Calculated properties

crystal, symmetry, method, result
VSe2, C2/m, r2SCAN+rVV10, layer net moment 1.09 μB per formula unit; layer thickness between outermost nuclei 3.08 Å; layer spacing in the crystal 6.30 Å; shortest contact between layers 3.76 Å
Ba8Rh3O, R-3m, r2SCAN+rVV10, layer net moment 0.92 μB per formula unit; layer thickness between outermost nuclei 3.46 Å; layer strain when freed 0.4 %; layer spacing in the crystal 7.37 Å; shortest contact between layers 4.70 Å
CrP2S6, R3, r2SCAN+rVV10, layer net moment 2 μB per formula unit; layer thickness between outermost nuclei 3.20 Å; layer strain when freed 0.0 %; layer spacing in the crystal 6.30 Å; shortest contact between layers 3.65 Å
CrZr3S8, R-3m, r2SCAN+rVV10, layer net moment 2.23 μB per formula unit; layer thickness between outermost nuclei 3.00 Å; layer spacing in the crystal 5.86 Å; shortest contact between layers 3.57 Å